Computed values

With r2SCAN+U, we obtain for BaFe3(PO4)3 in Imma an energy above the ground-state hull of 0.0 meV/atom and a mass density of 4.12 g/cm^3. Calculations on amorphous C55Si45 at 2.660 g/cm³ with r2SCAN+rVV10 (remark: a learned potential made the glass; the glass is under strong stress) yield a harmonic cV at 100 K of 0.159 J g⁻¹ K⁻¹, a harmonic cV at 150 K of 0.338 J g⁻¹ K⁻¹, a harmonic cV at 200 K of 0.511 J g⁻¹ K⁻¹, a harmonic cV at 250 K of 0.658 J g⁻¹ K⁻¹, a harmonic cV at 300 K of 0.776 J g⁻¹ K⁻¹ and a harmonic cV at 400 K of 0.942 J g⁻¹ K⁻¹. With DFT-r2SCAN, we obtain for orthorhombic NaGe3P3 in No. 26 an electron m* (∥ c) of 0.34 m0, an electron effective mass along [100] of 0.43 m0 and an electron m* (∥ b) of 0.50 m0. With r2SCAN+DMFT at 600 K with a fixed double counting, paramagnetic, we obtain for cubic LiCo2Ge in No. 225 (double counting: fixed, bands: r2scan, kelvin: 600) a calculated paramagnetic-phase band gap from dynamical mean-field theory of 0.0 eV, a ratio of the DMFT effective mass to the band mass of 1.43, a DMFT electronic specific heat coefficient per formula unit of 4.9 mJ/(mol K²), a largest persistent on-site moment along one axis in the paramagnetic DMFT solution of 0.13 Bohr magnetons and a maximum instantaneous local moment along a single axis (DMFT) of 1.35 Bohr magnetons. Calculations on Cs4AuH3 in Pmmm with r2SCAN+rVV10 shifted to the HSE06 gap yield a calculated optical absorption onset relative to Eg of 0.29 eV, a threshold energy for direct absorption of 10 per micrometer of 3.37 eV, an absorption coefficient at 589 nm from direct transitions of 0.00 per μm and an ideal solar cell efficiency for a 0.5 μm thick absorber with direct absorption only of 9.2 %. With r2SCAN+rVV10, we obtain for triclinic C6H6N4O3Pb in No. 2 a principal component of the electric field gradient at the lead site of 9.88 ×10²¹ V/m² and an EFG asymmetry parameter η at the Pb site of 0.77. With Boltzmann equation in r2SCAN+U, we obtain for NiSn(BO3)2 in R-3 (remark: without scattering by spins) a ratio of κph along the most conductive direction to that along the least conductive (300 K, Boltzmann equation, r²SCAN+U) of 1.25, a smallest principal value of the lattice thermal conductivity tensor at 300 K from the Boltzmann transport equation with r²SCAN+U of 14.60 W m⁻¹ K⁻¹ and a mean phonon thermal conductivity κph at 300 K calculated using r2SCAN with a Hubbard U correction of 17.1 W m⁻¹ K⁻¹. With DFT-r2SCAN, we obtain for Al2WO6 in P42/mnm (at 300 K) a lattice contribution to the thermal conductivity along a within one grain of size 100 nm of 8.7 W m⁻¹ K⁻¹, a single-grain lattice thermal conductivity κl (b axis, 100 nm grain) of 8.7 W m⁻¹ K⁻¹ and a κL along c in a single 100 nm grain of 7.1 W m⁻¹ K⁻¹. Calculations on rhombohedral YAuO2 in No. 166 with DFT-r2SCAN (remark: no self-trapped carrier was found) yield a self-trapping energy of the hole polaron of 0.00 eV. Calculations on trigonal Tl2Al2Sb2O7 in No. 164 with DFT-r2SCAN yield an energy above the ground-state hull of 12 meV/atom, a cohesive energy of 4.79 eV/atom, a mass density of 5.82 g/cm^3 and an E_form (SOC) of -1.966 eV/atom. With DFT-r2SCAN, we obtain for orthorhombic Ba4Ag3In in No. 25 a formation energy per atom of -0.32 eV/atom. Calculations on PrScO3(100) grown on tetragonal BaTiO3(110) with r2SCAN+rVV10 with HSE06 band edges (remark: 4f levels left out) yield a VBO (PrScO3 − BaTiO3) of -0.19 eV and a CBO (PrScO3 − BaTiO3) of 2.59 eV. With r2SCAN+rVV10, we obtain for monoclinic Os2OBr8 in No. 12 a separation of the two highest valence bands in the VBM spin channel of 0.07 eV. With r2SCAN+rVV10 and r2SCAN, we obtain for In3ZrF7 in P1 (remark: signs depend on the cell's orientation) a piezoelectric stress constant (e21) of 0.08 C/m², a piezoelectric stress constant (e22) of 0.99 C/m², a piezoelectric stress constant (e23) of 0.12 C/m², a piezoelectric stress constant (e24) of 0.13 C/m², a piezoelectric stress constant (e25) of 0.00 C/m² and a piezoelectric stress constant (e26) of 0.35 C/m². Calculations on orthorhombic NaHS in No. 26 with DFT-PBEsol yield a formation energy per atom of -0.70 eV/atom. In experiments on NaHS (R-3m), the formation enthalpy is -237.23 kJ/mol (298 K). Calculations on monoclinic HgCd4O5 in No. 12 with DFT-r2SCAN yield a mean vibrational wavenumber of the Hg sublattice of 87 cm^-1, a mean vibrational wavenumber of the Cd sublattice of 128 cm^-1 and a mean vibrational wavenumber of the O sublattice of 303 cm^-1. Calculations on tetragonal AlPTe4 in No. 112 with DFT-HSE06 yield a calculated min. direct gap of 1.03 eV. With DFT (LDA), we obtain for Sm2Ir3PdSi4 in P-4m2 a calculated energy band gap of 0.00 eV. Calculations on monoclinic Ca2MnGeO6 in No. 14 with r2SCAN+U yield an elastic constant C46 of -4.3 GPa. Calculations on the (10-12) surface of trigonal CrZrSbO6 in No. 163 with r2SCAN+U yield a specific surface energy of 1.36 J/m2. Calculations on tetragonal YSc2AuN in No. 123 with DFT-r2SCAN yield a principal component of the electric field gradient at the yttrium site of -9.57 ×10²¹ V/m², an EFG asymmetry parameter η at the Y site of 0.00, a principal component of the electric field gradient at the scandium site of -8.61 ×10²¹ V/m², an EFG asymmetry parameter η at the Sc site of 0.02, a Sc quadrupolar coupling constant CQ (absolute value) of 45.8 MHz and a highest ν_NQR(Sc) of 9.81 MHz. With DFT-r2SCAN, we obtain for hexagonal TiTaCAs in No. 187 a bare Drude plasma energy of 2.52 eV, a minimum unscreened plasma energy over polarizations of 2.33 eV, a lowest plasmon excitation energy of 21.54 eV, a solar-weighted absorptance of an optically thick sample of 45 %, a visible transmittance T_vis at a film thickness of 10 nm of 25 % and a width of the hyperbolic frequency range of 0.00 eV. Calculations on cubic W2Rh in No. 227 (fixed Cr2Rh cell) with SevenNet-l3i5 (machine-learned potential) yield a lowest q = 0 optical phonon frequency ν_opt (minus sign if imaginary) of -98.82 cm^-1. Calculations on orthorhombic K3Mg2Br7 in No. 65 with r2SCAN+rVV10 shifted to the HSE06 gap yield a zero-frequency electronic refractive index of 1.74, an ε_inf of 3.04, a n at 589 nm of 1.78, a birefringence Δn at long wavelengths of 0.008, a birefringence value (Δn) at λ = 589 nm of 0.008 and an Abbe number Vd of 34. Calculations on tetragonal AgIO4 in No. 88 with DFT-r2SCAN yield a CBM effective mass of 0.38 m0. With r2SCAN shifted to the HSE06 gap, we obtain for K3B6O10Br in R3m a threshold energy for direct absorption of 1 per micrometer of 6.72 eV, a calculated optical absorption onset relative to Eg of 0.07 eV, a threshold energy for direct absorption of 10 per micrometer of 7.61 eV, an absorption coefficient at 589 nm from direct transitions of 0.00 per μm and an ideal solar cell efficiency for a 0.5 μm thick absorber with direct absorption only of 0.0 %. Calculations on holes in rock-salt PbTe in Fm-3m with HSE06 with spin–orbit coupling yield an absolute Seebeck coefficient S(T = 300 K) at doping level N = 1e+18 cm⁻³ of 292 μV/K, an absolute Seebeck coefficient S(T = 300 K) at doping level N = 1e+19 cm⁻³ of 147 μV/K, an absolute Seebeck coefficient S(T = 300 K) at doping level N = 1e+20 cm⁻³ of 133 μV/K and an absolute Seebeck coefficient S(T = 300 K) at doping level N = 1e+21 cm⁻³ of 49 μV/K. With PET-OMat-S (machine-learned potential), we obtain for Zr4Ru8SnGe3 in Pm-3m a longitudinal sound velocity vl (polycrystalline) of 5.764 km/s, a transverse acoustic velocity vT in polycrystalline form of 3.134 km/s and a Debye temperature derived from elastic moduli of 414.4 K. With r2SCAN+rVV10, we obtain for rhombohedral Ag2PtF6 in No. 148 a CBM effective mass of 4.70 m0. Calculations on tetragonal YSi3 in No. 139 (for T = 600 K) with DFT-r2SCAN (remark: metallic, and in good metals electrons carry most of the heat; by r2SCAN, their part is 19 W/(m K) at 300 K; the lattice part leaves out scattering by electrons, so may be too high) yield a κ_lat of 1.7 W m⁻¹ K⁻¹, a lattice contribution to thermal conductivity in the isotopically pure limit of 1.7 W m⁻¹ K⁻¹, a κph with boundary scattering for 100 nm grains of 1.5 W m⁻¹ K⁻¹, a lattice thermal diffusivity αL of 0.76 mm²/s, a heat capacity at constant volume (Cv) of 2.28 MJ/(m³ K) and a heat-capacity-weighted anharmonic linewidth (% of frequency) of 5.3. Calculations on Na2YIO6 in P21/c with r2SCAN with spin–orbit coupling yield a bandgap (r2SCAN, SOC included) of 3.49 eV. With r2SCAN+rVV10, we obtain for monoclinic Cs2NaInBr4 in No. 10 an electron m* (∥ b) of 0.49 m0, an electron eff. mass (8° off the (100) normal) of 0.66 m0 and a me* at 8° from c of 1.1 m0.